When BiPtSe (space group P3m1) is calculated with r2SCAN+rVV10, the ΔH<sub>f</sub> is -0.33 eV/atom.
We ran r2SCAN+rVV10 on KTaB2O6 (space group Pna21) and found that its ΔH<sub>f</sub> is -2.80 eV/atom.
We ran r²SCAN on Li<sub>4</sub>PdF<sub>2</sub> (space group P3m1, trigonal) and found that its ΔH<sub>f</sub> is -1.88 eV/atom.
We ran r2SCAN+rVV10 on K<sub>3</sub>NiO<sub>3</sub> (space group C2/m, monoclinic) and found that its ΔH<sub>f</sub> is -1.39 eV/atom.
We ran r²SCAN on CoNi<sub>2</sub>Cu (space group P4/mmm, tetragonal) and found that its ΔH<sub>f</sub> is 0.02 eV/atom.
We ran r2SCAN+rVV10 on Tl<sub>2</sub>Ag<sub>2</sub>ThTe<sub>4</sub> (space group C2/m, monoclinic) and found that its ΔH<sub>f</sub> is -0.67 eV/atom.
When HfPtAl (space group Pnma, orthorhombic) is calculated with r²SCAN, the ΔH<sub>f</sub> is -1.09 eV/atom.
We ran r²SCAN on Y<sub>2</sub>ZrO<sub>5</sub> (space group P-1, triclinic) and found that its ΔH<sub>f</sub> is -3.81 eV/atom.
When CaSSe<sub>4</sub> (space group Cmcm, orthorhombic) is calculated with PBEsol, the ΔH<sub>f</sub> is -0.47 eV/atom.
We ran r2SCAN+U on MnV<sub>2</sub>O<sub>5</sub> (space group C2/c, monoclinic) and found that its ΔH<sub>f</sub> is -2.36 eV/atom.
We ran r²SCAN on TlFeSe<sub>2</sub> (space group I-42d, tetragonal) and found that its ΔH<sub>f</sub> is -0.43 eV/atom.
We ran r2SCAN+rVV10 on MoPo<sub>2</sub>Se<sub>2</sub> (space group P-6m2, hexagonal) and found that its ΔH<sub>f</sub> is -0.32 eV/atom.
We ran LDA on TiSiC<sub>2</sub> (space group P-4m2, tetragonal) and found that its ΔH<sub>f</sub> is -0.01 eV/atom.
We ran r2SCAN+U on NaFeIO<sub>6</sub> (space group C2, monoclinic) and found that its ΔH<sub>f</sub> is -1.00 eV/atom.
We ran PBEsol on Li<sub>2</sub>CaGeO<sub>4</sub> (space group I-42m, tetragonal) and found that its ΔH<sub>f</sub> is -2.34 eV/atom.
When TiBe (space group Cmcm, orthorhombic) is calculated with r²SCAN, the ΔH<sub>f</sub> is -0.09 eV/atom.
We ran PBE on MnFe<sub>2</sub>SiO<sub>6</sub> (space group P-1, triclinic) and found that its ΔH<sub>f</sub> is -1.73 eV/atom.
We ran r2SCAN+rVV10 on Rb2Li12S7 (space group P-6) and found that its ΔH<sub>f</sub> is -1.45 eV/atom.
When LiSr<sub>2</sub>ReO<sub>6</sub> (space group R-3, rhombohedral) is calculated with r²SCAN, the ΔH<sub>f</sub> is -2.58 eV/atom.
When Bi<sub>2</sub>HgS<sub>4</sub> (space group Fd-3m, cubic) is calculated with r²SCAN, the ΔH<sub>f</sub> is -0.33 eV/atom.
When BiPd2O4 (space group I41/a) is calculated with r2SCAN+rVV10, the ΔH<sub>f</sub> is -0.92 eV/atom.
We ran PET-MAD-S 1.6 (machine-learned potential) on Ga<sub>2</sub>SbBi (space group R3m, rhombohedral) and found that its ΔH<sub>f</sub> is -0.13 eV/atom.
When Hg<sub>2</sub>IBr<sub>3</sub> (space group R-3, rhombohedral) is calculated with r2SCAN+rVV10, the ΔH<sub>f</sub> is -0.44 eV/atom.
We ran PBE on GaTeBr (space group P2<sub>1</sub>/c, monoclinic) and found that its ΔH<sub>f</sub> is -0.59 eV/atom.
We ran PET-OMAD-S+D3(BJ) (machine-learned potential) on Cd<sub>3</sub>ZnSe<sub>4</sub> (space group Amm2, orthorhombic) and found that its ΔH<sub>f</sub> is -0.50 eV/atom.
As measured, YRe2 (P63/mmc) has a formation enthalpy of -32.45 kcal/mol (298 K). We ran r²SCAN on YRe<sub>2</sub> (space group Fd-3m, cubic) and found that its ΔH<sub>f</sub> is -0.20 eV/atom.
We ran r2SCAN+rVV10 on ScHf<sub>3</sub>N<sub>5</sub> (space group Cm, monoclinic) and found that its ΔH<sub>f</sub> is -1.99 eV/atom.
When Li2CaGe (space group Fm-3m) is calculated with r²SCAN, the ΔH<sub>f</sub> is -0.49 eV/atom.
We ran PBEsol on Ga<sub>2</sub>AlN<sub>3</sub> (space group P3m1, trigonal) and found that its ΔH<sub>f</sub> is -0.89 eV/atom.
We ran r²SCAN on Cs<sub>3</sub>Ru<sub>4</sub>P<sub>5</sub> (space group C2/m, monoclinic) and found that its ΔH<sub>f</sub> is -0.68 eV/atom.
When ThPtAu (space group P-6m2, hexagonal) is calculated with PBE, the ΔH<sub>f</sub> is -0.86 eV/atom.
We ran SCAN on ScCuS<sub>2</sub> (space group P3m1, trigonal) (remark: doubtful: it includes the strain energy of another functional's geometry) and found that its ΔH<sub>f</sub> is -1.53 eV/atom.